First-principles data

tetragonal Sr<sub>2</sub>Ir<sub>3</sub>CuSb<sub>4</sub> in P-4m2 / r2SCAN / formation energy relative to the convex hull 62 meV per atom / energy of cohesion 4.46 eV/atom / density of states at the Fermi energy 0.46 per eV per atom / band-structure Sommerfeld coefficient γ<sub>band</sub> 10.9 mJ/(mol K²) / mass density 9.69 g/cc / E<sub>form</sub> (SOC) -0.541 eV/atom
FeCoPt in P63/mmc / r2SCAN / formation energy relative to the convex hull 86 meV per atom / energy of cohesion 5.21 eV/atom / density of states at the Fermi energy 0.25 per eV per atom / band-structure Sommerfeld coefficient γ<sub>band</sub> 1.77 mJ/(mol K²) / mass density 13.34 g/cc / E<sub>form</sub> (SOC) -0.175 eV/atom